Simulation summary

## As1 In2 P1 [Pm]
PBEsol results
volume of the unit cell: 106.5 Å³
number of formula units Z: 1

## W2Ru3Pt [P1]
r²SCAN results
volume of the conventional unit cell: 87.79 Å³
number of formula units Z: 1
volume per atom: 14.63 Å³

## Ge1 Si1 Sn2 [I-42d]
r²SCAN results
cell volume: 447.2 Å³
number of formula units Z: 4

## strontium zirconium trioxide [P4/mbm]
LDA results
unit cell volume: 134.5 Å³
number of atoms in the cell: 10